DFT results

Ge3Si6C5 [R3m] was studied in r²SCAN+rVV10, where its unit-cell volume (hexagonal axes, 42 atoms) equals 539.5 Å³.

TlKCl$_4$ [I4$_1$/a, No. 88] was studied in DFT-r2SCAN, where its unit-cell volume (24 atoms) equals 738.5 Å³ and its volume per atom equals 30.77 Å³.

Within DFT-r2SCAN, Hg$_2$Co$_2$TiHf$_2$ [I4/mmm, No. 139] is found to have a unit-cell volume of 242.3 Å³, a number of formula units Z of 2 and a volume per atom of 17.31 Å³.

Within DFT-r2SCAN, Pt$_{14}$PdRu [P4/mmm, No. 123] is found to have a unit-cell volume of 242.9 Å³, a number of formula units Z of 1 and a volume per atom of 15.18 Å³.

Within DFT-PBE, SnCuAg$_2$ [P3m1, No. 156] is found to have a unit-cell volume of 74.79 Å³, a number of atoms in the cell of 4 and a volume per atom of 18.70 Å³.

NH$_4$PdCl$_3$ [P-4m2, No. 115] was studied in DFT-r2SCAN, where its unit-cell volume (Z = 1) equals 121.6 Å³ and its volume per atom equals 13.51 Å³.

Within DFT-PBE, GdErV2O8 [I-4m2] is found to have a unit-cell volume of 330.6 Å³, a number of atoms in the cell of 24 and a volume per atom of 13.78 Å³.

Within DFT-PBEsol, Li$_8$GeO$_6$ [P6$_3$cm, No. 185] is found to have a unit-cell volume of 282.0 Å³, a number of formula units Z of 2 and a volume per atom of 9.401 Å³.

Within DFT-HSE06, NaBaAsO4 [P3m1] is found to have a unit-cell volume (Z = 2) of 215.3 Å³.

Within DFT-r2SCAN, Mg3SSeTe [P3m1] is found to have a unit-cell volume (Z = 2) of 328.1 Å³.

Within DFT-r2SCAN, PdIrLi$_2$ [Pmm2, No. 25] is found to have a unit-cell volume of 53.56 Å³ and a number of formula units Z of 1.

IAtCl2 [P-1] was studied in rVV10, where its unit-cell volume (8 atoms) equals 278.7 Å³.